At the DFT (PBEsol) level, tetragonal CdHfF6 (P4/mmm, No. 123) shows a refractive index at 193 nm of 1.681 and an extinction coefficient at 193 nm of 0.245. At the DFT (r2SCAN) level, calcite-type aluminum orthoborate (remark: doubtful: two programs disagree under PBEsol) shows a refractive index at 193 nm of 1.912 and an extinction coefficient at 193 nm of 0.000.